Simulation summary

KNaPbS₂ (C2/m, No. 12) by DFT-HSE06 -> calculated min. direct gap 2.50 eV, bandgap calculated with spin–orbit coupling (SOC) 2.16 eV, calculated lowest direct energy gap with spin–orbit effects 2.33 eV
Ca₃Co₄Si₄ (I4̄3m, No. 217) by DFT-r2SCAN -> net spin moment 0.00 μB per atom
SrInAs (Pnma, No. 62) by r2SCAN+rVV10 -> atomic volume 28.9 A^3/atom
BaCdGa (P6₃/mmc, No. 194) by r2SCAN+SOC -> density of electronic states g(E) within roughly 0.2 eV on either side of the Fermi level 0.921 states/eV per atom
wurtzite CdSe (P63mc), (10-10) surface, ending in CdSe over CdSe, from the bulk band edges by r2SCAN+rVV10 -> E_vac − E_VBM 6.03 eV; vs experiment: CdSe (wurtzite, P63mc): surface ionisation energy 6.62 eV (photothreshold)
La₁₂Fe₆In (Im3̄, No. 204) by DFT-r2SCAN -> calculated energy band gap 0.00 eV
ThHS (I4/mmm, No. 139) by r2SCAN+rVV10 -> G-modulus 40 GPa, Young's modulus 106 GPa
Sr₂Pb₃O₈ (C2/m, No. 12) by r2SCAN shifted to the HSE06 gap -> calculated absorption threshold measured from the band-gap energy 0.38 eV, photon energy at which the direct absorption coefficient reaches 10 μm⁻¹ 3.50 eV, absorption coefficient at 589 nm from direct transitions 0.00 per μm, maximum theoretical PV efficiency for a 0.5-micrometer-thick absorber (direct absorption only) 5.7 %
tetragonal CoPt(101) on a tetragonal Li₂CN₂(101) substrate by r2SCAN+rVV10 with HSE06 band edges (remark: this method failed a lab check: a barrier's change between two metals on one substrate) -> Schottky barrier to the conduction band 2.71 eV, Schottky barrier to the valence band 2.21 eV
Ba4N2HCl (R-3m) by r2SCAN with spin–orbit coupling -> valence-band spin splitting 0.00 meV, linear spin-splitting coefficient for holes 0.00 eV Å, conduction-band spin splitting Δ_c 0.00 meV, spin-splitting strength α in the conduction band 0.00 eV Å
ZrCuGeAs (P4/nmm) by DFT-r2SCAN -> (ρλ)_max (worst transport axis) 83.2 ×10⁻¹⁶ Ω m²
W3Tl on amorphous ZrO2 by DFT-r2SCAN (remark: a learned potential made the glass; this method failed a lab check: effective work function on HfO₂) -> effective work function (EWF) 4.166 eV
strontium magnesium tetrafluoride (P2₁, No. 4) by DFT-r2SCAN -> 2p-projected electron count per F site in the occupied bands 5.8, centre of gravity of the occupied F 2p states with respect to the top of the valence band -1.30 eV
YMnNi₄ (Cmmm, No. 65) by DFT-r2SCAN -> elastic constant C44 55.0 GPa, elastic constant C55 88.9 GPa, elastic constant C66 58.1 GPa
InGeSe3 (P-31m) by r2SCAN+rVV10 -> hull distance 0.0 meV/atom, cohesion energy 3.48 eV atom⁻¹, theoretical density 5.50 g cm⁻³
Mo₂Mn₃Ge₃ (P6₃/mcm, No. 193) by DFT-r2SCAN -> energy above the convex hull of competing phases 39 meV/atom, DOS at E_F 0.39 per eV per atom
MgAu2 (C2/m) by DFT-r2SCAN -> unscreened Drude plasma frequency ħω_p 7.67 eV, minimum Drude plasma frequency over polarization directions 7.17 eV, plasmonic quality factor −ε_1/ε_2 at 633 nm 1.2, fraction of incident sunlight absorbed by an opaque specimen 20 %, daylight transmission at 10 nm thickness 29 %, hyperbolic bandwidth 0.00 eV
Co₄SiO₈ (F4̄3m, No. 216) by r2SCAN+U -> G-modulus 96 GPa, Young's modulus 246 GPa
ZrVFe (Amm2, No. 38) by DFT-r2SCAN -> Bader volume averaged over Zr sites 15.3 Å³, Bader volume averaged over V sites 14.9 Å³, Bader volume averaged over Fe sites 17.1 Å³
Sm2SnS5 (Pbam) by DFT-r2SCAN -> root-mean-square displacement of sulfur atoms along a at 298 K 0.087 angstrom, S rms displacement from equilibrium along b, ⟨u_b²⟩^(1/2), at 298 K 0.086 angstrom, r.m.s. amplitude of thermal vibration of S along the c-axis at T = 298 K 0.081 angstrom
TlAg2IrCl6 (R-3) by r2SCAN+rVV10 -> 6s-projected electron count per Tl site in the occupied bands 1.9, centre of gravity of the occupied Tl 6s states with respect to the top of the valence band -4.16 eV, 6p-projected electron count per Tl site in the occupied bands 0.8, 4d-projected electron count per Ag site in the occupied bands 9.9, centre of gravity of the occupied Ag 4d states with respect to the top of the valence band -2.17 eV, 5d-projected electron count per Ir site in the occupied bands 7.4
PrAuAl (Pnma, No. 62) by DFT-r2SCAN -> ħω_p 3.2 eV, Fermi velocity v_F (rms) 0.33 ×10⁶ m/s, electronic density of states N(E_F) for both spin directions 0.78 per eV per atom, EPC constant λ 0.70, electron-phonon coupling parameter for transport 0.74, phonon energy at 50% of the integrated transport EPC strength λ_tr 9.8 meV
HgHfN2 (R-3m) by DFT-HSE06 -> calculated energy band gap 1.53 eV
V₄Rh₃Ir₂ (C2/m, No. 12) by DFT-r2SCAN -> Fermi-level density of states 0.78 per eV per atom